Simulation summary

| Formula | Space group | System | Method | Remark | Result |
|---|---|---|---|---|---|
| HgMg2Te3 | Imm2, #44 | - | DFT-r2SCAN | - | density 5.10 g/cm³; energy above competing phases 12 meV/atom; cohesive energy 2.55 eV/atom |
| CsAlBr4 (cesium tetrabromoaluminate) | Pnma, #62 | - | DFT-HSE06 | - | electronic permittivity 2.74; refractive index 1.66; birefringence 0.006; reflectance below the gap 0.061; electronic polarisability 19.2 Å³ per formula unit |
| IrPtMnO6 | P-31c, #163 | - | r2SCAN+U | - | electrons per atom (filled shells, Mn 3d) 5.0; band centre from the Fermi level (filled shells, Mn 3d) -3.28 eV; electrons per atom (filled shells, Pt 5d) 7.5; band centre from the Fermi level (filled shells, Pt 5d) -4.38 eV; electrons per atom (filled shells, Ir 5d) 6.3; band centre from the Fermi level (filled shells, Ir 5d) -4.63 eV |
| cubic yttria | - | magnesium replacing yttrium, 24d (0.28, 0, 0.25), at the defect's most favourable chemical potentials | r2SCAN with HSE06 band edges | further charges may be stable | formation energy with Fermi level at valence band top (charge +1) 1.52 eV; formation energy with Fermi level at valence band top (charge 0) 2.34 eV; formation energy with Fermi level at valence band top (charge -1) 3.68 eV |
| MgZrAl2 | P4/mmm | (212) surface | DFT-r2SCAN | - | work function 3.9 eV |
| Pd2Te | Pnma, #62 | (210)-oriented surface | DFT-r2SCAN | - | surface energy 0.5 J/m² |
| B2NP | P3m1, #156 | - | GFN1-xTB (tight binding) | - | lowest optical phonon at the zone centre (negative if imaginary) 267.0 cm⁻¹ |
| ZrBi2 | I4/mcm | - | r2SCAN+rVV10 | - | mean Bader charge (Zr) 1.16 e; mean Bader charge (Bi) -0.58 e |
| FeAsSe | Pmn2_1, #31 | - | DFT-r2SCAN | - | volume 16 Å³ per atom |
| RuPt4NiGe4 | Amm2 | - | optB88-vdW | - | density of states within about 0.4 eV of the Fermi level 0.483 states/eV per atom |
| Cs2NpO4 | I4/mmm | - | DFT-r2SCAN | - | bulk over shear modulus 1.89; longitudinal sound speed 3.42 km/s; transverse sound speed 1.91 km/s; mean sound speed 2.13 km/s; Debye temperature 231 K; minimum lattice thermal conductivity 0.54 W/(m K) |
| GaRu5Ti4 | P4/mmm, #123 | - | DFT-r2SCAN | - | mean Bader charge (Ti) 1.46 e; mean Bader charge (Ru) -1.25 e; mean Bader charge (Ga) 0.41 e |
| PdMoTiHf | P4mm, #99 | - | DFT-r2SCAN | - | lattice constant a 3.250 Å; lattice constant c 6.390 Å; density 10.55 g/cm³; mean distance to the nearest neighbour 2.765 Å |
| Sr2GdTaO6 (strontium gadolinium tantalate) | P2_1/c, #14 | - | DFT-r2SCAN | - | field gradient Vzz (Sr) -4.86 ×10²¹ V/m²; field gradient's asymmetry (Sr) 0.15; quadrupole coupling size (Sr) 35.8 MHz; highest NQR line (Sr) 5.96 MHz; field gradient Vzz (Gd) 3.59 ×10²¹ V/m²; field gradient's asymmetry (Gd) 0.24 |
| TbNaS2 | R-3m, #166 | p-type transport | r2SCAN with spin–orbit coupling | - | Seebeck coefficient at 900 K (doping 1e+18 per cm³) 771 μV/K; Seebeck coefficient at 900 K (doping 1e+19 per cm³) 573 μV/K; Seebeck coefficient at 900 K (doping 1e+20 per cm³) 377 μV/K; Seebeck coefficient at 900 K (doping 1e+21 per cm³) 193 μV/K |
| ordered BaTe0.75Se0.25 | Cmmm, #65 | - | r2SCAN+rVV10 | - | bulk modulus 34 GPa |
| CaNi2O4 | Fddd | - | DFT-HSE06 | - | calculated least direct gap 2.71 eV; density 4.86 g/cm³; energy above competing phases 94 meV/atom |
| OsYbB4 | Pbam, #55 | - | DFT-r2SCAN | - | sizes of spin moments (with spin-orbit coupling, Yb) 0.23 μB |
| GeBi2SeTe3 | R3m, #160 | - | BEEF-vdW | - | lowest optical phonon at the zone centre (negative if imaginary) 28.77 cm⁻¹ |
| Zn3Rh4Ti2 | P-3m1, #164 | - | DFT-r2SCAN | - | interband ε2 (0.5 eV) 37; interband ε2 (0.75 eV) 23; interband ε2 (1 eV) 34; interband ε2 (1.25 eV) 36; interband ε2 (1.5 eV) 27; interband ε2 (2 eV) 24 |
| Rb2Cu2ScS4 | C2/m | - | DFT-r2SCAN | - | formation energy -1.3 eV per atom |
| AuRb5O2Se | P4/mmm, #123 | - | r2SCAN+rVV10 shifted to the HSE06 gap | - | refractive index at 589 nm (across c) 1.80; refractive index at 589 nm (along c) 1.94 |
| Ba2SiTe5 | Cm, #8 | - | r2SCAN+rVV10 | - | elastic constant (C46) 1.6 GPa |
| K2SnSe3 | P-1 | - | r2SCAN+rVV10 | - | calculated least direct gap 2.09 eV; calculated band gap with spin-orbit coupling 2.04 eV |
| AlPO4 (aluminium phosphate) | P2_1, #4 | p-type transport | r2SCAN with spin–orbit coupling | - | Seebeck coefficient at 600 K (doping 1e+18 per cm³) 787 μV/K; Seebeck coefficient at 600 K (doping 1e+19 per cm³) 589 μV/K; Seebeck coefficient at 600 K (doping 1e+20 per cm³) 391 μV/K; Seebeck coefficient at 600 K (doping 1e+21 per cm³) 198 μV/K |
| GaMgNd | P-62m, #189 | - | DFT-r2SCAN | - | reflectance (450 nm) 52 %; reflectance (550 nm) 61 %; reflectance (633 nm) 60 %; reflectance (650 nm) 60 % |
| K4GeO4 (potassium orthogermanate) | P-1, #2 | - | DFT-r2SCAN | - | energy above hull 0.0 meV/atom; cohesive energy 3.89 eV/atom; density 2.95 g/cm³ |
| BaNiO2 | Cmcm | N on O's site | r2SCAN with HSE06 band edges | - | zero phonon line (hole capture at charge -1) 1.60 eV; relaxation energy (hole capture at charge -1) 0.46 eV; classical barrier to nonradiative capture (hole capture at charge -1) 0.71 eV; emission peak if radiative (hole capture at charge -1) 1.14 eV |
| Rh5W3 | Amm2, #38 | at 1.5 GPa | DFT-HSE06 | - | calculated band gap 0.0 eV |
| amorphous Ti51B38Ta11 | - | - | DFT-r2SCAN | a learned potential made the glass | density 6.279 g/cm³; formation energy -0.368 eV/atom |
| TaNb3B4 | Pm-3m | +0.8% uniaxial strain along [110] | DFT (LDA) | - | calculated band gap 0.0 eV |
| PuLa2Na3S6 | C2/m, #12 | - | r2SCAN+rVV10 | - | field gradient Vzz (La) 5.29 ×10²¹ V/m²; field gradient's asymmetry (La) 0.03; quadrupole coupling size (La) 26.3 MHz; highest NQR line (La) 5.64 MHz |